| compound | space group | method | result |
|---|---|---|---|
| RuRh2Au | P4/mmm | r²SCAN | energy above hull 78 meV/atom; cohesive energy 5.08 eV/atom; states at Fermi level 0.87 per eV per atom; unenhanced Sommerfeld coefficient 8.20 mJ/(mol K²); density 14.33 g/cm³; formation energy with spin-orbit coupling 0.063 eV/atom |
| La4RuSi | C2/c | r²SCAN | energy above hull 61 meV/atom; cohesive energy 4.88 eV/atom; states at Fermi level 0.70 per eV per atom; unenhanced Sommerfeld coefficient 9.84 mJ/(mol K²); density 6.45 g/cm³ |
| Fe7Al3 | C2/m | r²SCAN | energy above hull 36 meV/atom; cohesive energy 4.52 eV/atom; states at Fermi level 0.41 per eV per atom; unenhanced Sommerfeld coefficient 9.6 mJ/(mol K²); density 6.36 g/cm³ |
| Cu2SiSe4 | I-42m | PBEsol+DMFT | electronic heat capacity coefficient γ 13.076 mJ/(mol K²) |